Q: What does DFT (r2SCAN) give for ordered In₀.₅Al₀.₂₅Ga₀.₂₅Se [Cm, no. 8]?
A: The volume of the conventional unit cell (16 atoms) is 440.9 Å³ and the volume per atom is 27.56 Å³.